First-principles data

With HSE06, of the electrons alone, at long wavelengths, we obtain for Zr3TiO8 (Ia-3, No. 206) a Δn of 0.000 and a refractive index of 2.275. With DFT-r2SCAN, we obtain for Ca2Au3Zn (Pmm2, No. 25) a PDOS(EF) of calcium 3d orbitals per eV per atom of Ca of 0.40, a PDOS(EF) of gold 5d orbitals per eV per atom of Au of 0.049 and a PDOS(EF) of zinc 3d orbitals per eV per atom of Zn of 0.005. Calculations on Co5Ni2Rh2 (P-1) with DFT-r2SCAN yield an E_f of 0.02 eV/atom. With r2SCAN+rVV10 shifted to the HSE06 gap, we obtain for K2FeSe2 (Ibam, No. 72) a na(589 nm) of 2.20, a refractive index along the b axis at 589 nm of 2.21 and a refractive index n in the crystallographic c direction at λ = 589 nm of 1.26. Calculations on K2CdTiO4 (I-4) with DFT-r2SCAN yield a second-order elastic constant C33 of 38.45 GPa, a second-order elastic constant C44 of 21.79 GPa, a Poisson's ratio from the Hill-averaged bulk and shear moduli of 0.371, a polycrystalline longitudinal elastic wave velocity vl of 4.170 km s⁻¹, a polycrystalline shear wave velocity of 1.889 km s⁻¹ and a Debye temperature from elastic constants of 245.0 K. With r2SCAN+rVV10, we obtain for Ba3SrPo4 (Cmmm, No. 65) an electron density-of-states effective mass of 0.82 m_e, a Nc at 300 K of 1.9e+19 cm^-3, an energy separation to the next conduction band of 0.01 eV, an effective hole mass of 0.59 m_e, a hole density-of-states effective mass of 1.2 m_e and a NV (300 K) of 3.4e+19 cm^-3. With DFT-r2SCAN, we obtain for Rb3K3Cd6AsP5 (P31m, No. 157) an average volume per atom of 29.2 Å³/atom. Calculations on YZr3N4 (Pm-3m, No. 221) with PET-OMAD-S (machine-learned potential) yield a polycrystalline longitudinal elastic wave velocity vl of 7.732 km s⁻¹, a polycrystalline shear wave velocity of 4.559 km s⁻¹ and a Debye temperature from elastic constants of 651.9 K. Calculations on CaNi2O4 (Pbcm, No. 57) with r2SCAN+U yield an energy above the hull (EAH) of 29 meV per atom and a density ρ of 5.20 g/cm³. Calculations on NbS2Br2 (P-1, No. 2) (at a temperature of 300 K) with r2SCAN+rVV10 yield a frequency ω at which the normalized cumulative κL reaches 50% of 44 1/cm and a frequency ω at which the normalized cumulative κL reaches 90% of 97 1/cm. With DFT-r2SCAN, we obtain for Hf3Zr4Fe2 (P-1, No. 2) a minimum Hf–Fe interatomic distance of 2.54 Å, a first-neighbor distance r(Zr–Zr) of 2.71 Å and a minimum Zr–Fe interatomic distance of 2.76 Å. Calculations on TiNiGa (P6_3/mmc, No. 194) with DFT-r2SCAN yield a maximum spin moment within an atomic sphere of 0.37 μB.